Computed values

HSE06 with spin-orbit coupling where it matters, averaged at 300 K, over all directions predicts that Mg₂CaAsP (Pnma) has an avg. mh* at the HSE06 level of 0.81 m₀.